First-principles data

* Ce2(C3H2O6)3·6H2O in #155: r2SCAN+rVV10 ΔE_hull 72 meV/atom, cohesive energy (E_coh) 4.90 eV per atom, D_calc 2.32 g/cc
* calcium zinc phosphide (Ca3ZnP) in #62: r2SCAN+rVV10 ΔE_hull 66 meV/atom, cohesive energy (E_coh) 3.09 eV per atom, D_calc 2.61 g/cc
* C24H24N2O2 in #2: r2SCAN+rVV10 ΔE_hull 139 meV/atom, cohesive energy (E_coh) 5.06 eV per atom, D_calc 1.34 g/cc
* rubidium potassium magnesium hydride (RbK2Mg3H9) in #166: r²SCAN ΔE_hull 24 meV/atom, cohesive energy (E_coh) 2.23 eV per atom, D_calc 1.89 g/cc
* lead cadmium chloride (Pb3CdCl8) in #21: r2SCAN+rVV10 ΔE_hull 94 meV/atom, cohesive energy (E_coh) 3.12 eV per atom, D_calc 4.36 g/cc, E_form (SOC) -1.283 eV per atom
* sodium lithium uranium telluride (Na3LiU2Te6) in #12: r2SCAN+rVV10 ΔE_hull 11 meV/atom, cohesive energy (E_coh) 3.78 eV per atom, D_calc 5.88 g/cc, E_form (SOC) -1.109 eV per atom
* strontium zinc silicide (Sr3ZnSi2) in #14: r²SCAN ΔE_hull 80 meV/atom, cohesive energy (E_coh) 3.11 eV per atom, D_calc 3.23 g/cc
* lanthanum iridium iodide (La7IrI12) in #148: r2SCAN+rVV10 ΔE_hull 16 meV/atom, cohesive energy (E_coh) 4.32 eV per atom, D_calc 5.43 g/cc, E_form (SOC) -1.576 eV per atom
* UH2I3 in #12: r2SCAN+rVV10 ΔE_hull 86 meV/atom, cohesive energy (E_coh) 3.26 eV per atom, D_calc 4.81 g/cc, E_form (SOC) -0.717 eV per atom
* C13H14N2O4S2 in #4: r2SCAN+rVV10 ΔE_hull 219 meV/atom, cohesive energy (E_coh) 4.82 eV per atom, D_calc 1.61 g/cc
* cesium chromium plutonium chloride (CsCrPuCl6) in #5: r2SCAN+U ΔE_hull 37 meV/atom, D_calc 3.35 g/cc
* CsAgCo2Br6 in C2/c: r2SCAN+U+rVV10 ΔE_hull 55 meV/atom, D_calc 4.44 g/cc
* KSbS2 in #15: r2SCAN+rVV10 ΔE_hull 0.0 meV/atom, cohesive energy (E_coh) 3.34 eV per atom, D_calc 3.26 g/cc, E_form (SOC) -0.864 eV per atom; vs measured: density 3.19 g/cm³ (direct density measurement)
* SnI2 in C2/m: r2SCAN+rVV10 ΔE_hull 0.0 meV/atom, cohesive energy (E_coh) 2.64 eV per atom, D_calc 5.37 g/cc, E_form (SOC) -0.499 eV per atom; vs measured: cohesive energy 2.27 eV per atom (heats of formation), density 5.21 g/cm³ (monoclinic), formation enthalpy -144 kJ/mol, or -0.497 eV/atom (monoclinic)
* lithium calcium plutonium oxide (Li2Ca3PuO6) in #12: r²SCAN ΔE_hull 65 meV/atom, cohesive energy (E_coh) 5.41 eV per atom, D_calc 5.11 g/cc, E_form (SOC) -2.950 eV per atom
* silver cadmium indium sulfide (AgCdInS3) in #8: r2SCAN+rVV10 ΔE_hull 20 meV/atom, cohesive energy (E_coh) 3.34 eV per atom, D_calc 4.86 g/cc
* copper manganese oxide (Cu3Mn3O8) in #96: r2SCAN+U ΔE_hull 9 meV/atom, D_calc 5.61 g/cc
* BSeF in #11: r2SCAN+rVV10 ΔE_hull 91 meV/atom, cohesive energy (E_coh) 4.66 eV per atom, D_calc 3.62 g/cc
* magnesium cadmium sulfide (MgCd4S5) in #82: r2SCAN+rVV10 ΔE_hull 14 meV/atom, cohesive energy (E_coh) 3.21 eV per atom, D_calc 4.30 g/cc
* FrNb(AsO4)2 in C2/m: r²SCAN ΔE_hull 0.0 meV/atom, D_calc 4.45 g/cc, E_form (SOC) -1.930 eV per atom
* ScPuO5 in C2/c: r²SCAN ΔE_hull 113 meV/atom, cohesive energy (E_coh) 5.87 eV per atom, D_calc 6.29 g/cc, E_form (SOC) -2.892 eV per atom
* SrZnF4 in I4/mcm: r²SCAN ΔE_hull 59 meV/atom, cohesive energy (E_coh) 4.49 eV per atom, D_calc 4.46 g/cc
* rubidium lead copper fluoride (RbPbCuF6) in #74: r²SCAN ΔE_hull 49 meV/atom, cohesive energy (E_coh) 3.73 eV per atom, D_calc 5.22 g/cc, E_form (SOC) -2.270 eV per atom
* C14H4N2O8Zn2 in P42/mnm: r2SCAN+rVV10 ΔE_hull 201 meV/atom, cohesive energy (E_coh) 5.67 eV per atom, D_calc 1.54 g/cc